Ni2PtP in Cmcm; r2SCAN; electric field gradient V_zz at Ni: -3.31 ×10²¹ V/m²; (V_xx − V_yy)/V_zz at the Ni site: 0.26; magnitude of e²qQ/h at the Ni site: 13.0 MHz; highest-frequency Ni NQR line: 6.56 MHz; electric field gradient V_zz at P: -2.39 ×10²¹ V/m²; (V_xx − V_yy)/V_zz at the P site: 0.83
ZnVAs2O7 in P2_1/c; r²SCAN+U; electric field gradient V_zz at Zn: 5.32 ×10²¹ V/m²; (V_xx − V_yy)/V_zz at the Zn site: 0.15; magnitude of e²qQ/h at the Zn site: 15.7 MHz; highest-frequency Zn NQR line: 4.68 MHz; electric field gradient V_zz at V: 3.43 ×10²¹ V/m²; (V_xx − V_yy)/V_zz at the V site: 0.78
ReTcO6 in Fm-3m; r2SCAN; electric field gradient V_zz at Re: 0.00 ×10²¹ V/m²; electric field gradient V_zz at Tc: 0.00 ×10²¹ V/m²; electric field gradient V_zz at O: 4.59 ×10²¹ V/m²; (V_xx − V_yy)/V_zz at the O site: 0.00; magnitude of e²qQ/h at the O site: 2.84 MHz; highest-frequency O NQR line: 0.853 MHz
MgRh3B in P6_3/mmc; r2SCAN; electric field gradient V_zz at B: 0.12 ×10²¹ V/m²; (V_xx − V_yy)/V_zz at the B site: 0.00; magnitude of e²qQ/h at the B site: 0.119 MHz; highest-frequency B NQR line: 0.059 MHz
Sr3Co2TaO9 in C2; r²SCAN+U; electric field gradient V_zz at Co: 10.5 ×10²¹ V/m²; (V_xx − V_yy)/V_zz at the Co site: 0.20; magnitude of e²qQ/h at the Co site: 107 MHz; highest-frequency Co NQR line: 22.9 MHz; electric field gradient V_zz at Ta: -3.07 ×10²¹ V/m²; (V_xx − V_yy)/V_zz at the Ta site: 0.87